DFT results

compound	symmetry	system	functional	remark	result
ScY7O12	C2/c, no. 15	O vacancy diffusion, ion charge: -2, path: the easiest	r2SCAN on a learned potential's paths	-	migration barrier 1.01 eV
Ga2Rh2HfMg	P-3m1, no. 164	-	r²SCAN	-	mean Bader basin volume (Mg) 5.5 Å³; mean Bader basin volume (Hf) 14.0 Å³; mean Bader basin volume (Rh) 22.4 Å³; mean Bader basin volume (Ga) 15.9 Å³
SnGaBa2As	P21/m, no. 11	-	r2SCAN+SOC	The undoped crystal's own electrons and holes change the coefficient by 10 μV/K or more up to 10¹⁹ per cm³ at 300 K, up to 10²⁰ at 600 K and up to 10²⁰ at 900 K, and the second set's often at heavier doping and lower temperature too. Those values hang on the gap, and on giving electrons and holes the same relaxation time. r2SCAN usually makes a gap too narrow. HSE06 gives these bands a gap of 0.22 eV	undoped Seebeck coefficient (third, 300 K) -61 μV/K; undoped Seebeck coefficient (third, 600 K) -88 μV/K; undoped Seebeck coefficient (third, 900 K) -102 μV/K
hexagonal RuZrAs	-	-	r²SCAN	-	interband ε2 (0.5 eV) 36; interband ε2 (0.75 eV) 33; interband ε2 (1 eV) 29; interband ε2 (1.25 eV) 26; interband ε2 (1.5 eV) 22; interband ε2 (2 eV) 24
IrCo2Ni2	P4/m	1 + 1 superlattice	WC	-	net magnetic moment 0.87 μB/atom
RhZrAs	F-43m, no. 216	neutral Rh interstitial, 24-atom cell	r²SCAN	-	calculated widest gap near the Fermi level 0.287 eV; calculated gap between filled and empty levels 0.000 eV
Ir3CaSi2	Imma, no. 74	-	r²SCAN	-	interband ε2 (0.5 eV) 40; interband ε2 (0.75 eV) 25; interband ε2 (1 eV) 33; interband ε2 (1.25 eV) 22; interband ε2 (1.5 eV) 17; interband ε2 (2 eV) 10
MgGe2Se3	Immm, no. 71	-	r2SCAN+SOC	The undoped crystal's own electrons and holes change the coefficient by 10 μV/K or more up to 10¹⁹ per cm³ at 900 K, and the second set's often at heavier doping and lower temperature too. Those values hang on the gap, and on giving electrons and holes the same relaxation time. r2SCAN usually makes a gap too narrow. HSE06 gives these bands a gap of 0.88 eV	undoped Seebeck coefficient (600 K) -59 μV/K; undoped Seebeck coefficient (900 K) -47 μV/K
Cs3RbK2BiAs	P3m1	1 + 1 superlattice	HSE	-	calculated band gap 0.43 eV
MnFe3Sn2(PO4)6	R3	-	r2SCAN+U	-	mean Bader charge (Mn) 1.61 e; mean Bader charge (Fe) 1.87 e; mean Bader charge (Sn) 2.69 e; mean Bader charge (P) 3.89 e; mean Bader charge (O) -1.50 e
Ca3BaS4	Cmmm, no. 65	-	DSH	-	calculated band gap 3.99 eV
P21/c Co2Al9(001) on F-43m AlP(100)	-	-	r2SCAN+rVV10	-	shortest distance across 2.23 Å; interface dipole -1.79 eV
CrAcLaN4	P21/m, no. 11	-	HSE	-	calculated least direct gap 2.90 eV; calculated band gap with spin-orbit coupling 2.77 eV; calculated least direct gap with spin-orbit coupling 2.90 eV
SnInRh3Se2	R-3m, no. 166	-	r²SCAN	-	interband ε2 (0.5 eV) 28; interband ε2 (0.75 eV) 27; interband ε2 (1 eV) 23; interband ε2 (1.25 eV) 33; interband ε2 (1.5 eV) 28; interband ε2 (2 eV) 16
MnMgSiO5	P-1, no. 2	-	r2SCAN+U	-	formation energy -2.60 eV/atom
Co5HfY4	P4/mmm, no. 123	-	r²SCAN	-	states at the Fermi level per eV per atom of its element (Y 4d) 0.37; states at the Fermi level per eV per atom of its element (Hf 5d) 0.36; states at the Fermi level per eV per atom of its element (Co 3d) 0.21
La11Ni4Ge6	C2/m	-	r²SCAN	-	bulk modulus 59 GPa
Bi2ZnO4	C2/m	-	r2SCAN+SOC	-	undoped conductivity over relaxation time (best conducting, 900 K) 6.6e-05 ×10¹⁸ per Ω m s; undoped conductivity over relaxation time (second, 900 K) 3.7e-05 ×10¹⁸ per Ω m s; undoped conductivity over relaxation time (third, 900 K) 1.4e-05 ×10¹⁸ per Ω m s
(010) Ti4Bi4SrO15 surface	Cmc21, no. 36	-	r²SCAN	perhaps lowered by a distortion	surface energy 0.96 J/m2
delafossite AgAlO2	R-3m	+0.5% biaxial strain in the (0001) plane	DD-RSH-CAM	-	calculated smallest direct gap 5.147 eV
V2Ni2O7	P21/c, no. 14	-	r2SCAN+U	-	share of the positive part of the expansion at 300 K that modes with a negative Grüneisen parameter cancel, by r2SCAN+U 0.00 %; mean linear thermal expansion at 300 K in the full quasi-harmonic approximation by r2SCAN+U 6.9 10⁻⁶/K; product of Young's modulus and the square of r2SCAN+U's mean linear expansion at 300 K 6.8 J/(m³ K²)
PtU2C2	I4/mmm, no. 139	-	r²SCAN	-	shear modulus 69.4 GPa; Young's modulus 182 GPa; Poisson ratio 0.31; density 14.5 g/cm³; hydrostatic bulk modulus 157 GPa; universal anisotropy index 0.58
wurtzite-derived WZn3N4	-	missing W atom	HSE	further charges may be stable	transition level above valence band (+4/+2) 0.44 eV; transition level below conduction band (+4/+2) 3.41 eV; transition level above valence band (+2/0) 1.78 eV; transition level below conduction band (+2/0) 2.07 eV; transition level above valence band (0/-1) 2.68 eV; transition level below conduction band (0/-1) 1.17 eV
InZn3Ag3	P63/m, no. 176	-	r²SCAN	-	plasma frequency 7.10 eV; rms Fermi velocity 11.2 ×10⁵ m/s; resistivity times mean free path 11.5 ×10⁻¹⁶ Ω m²; lowest plasma frequency 6.91 eV; highest plasma frequency 7.47 eV; resistivity times mean free path along best axis 10.6 ×10⁻¹⁶ Ω m²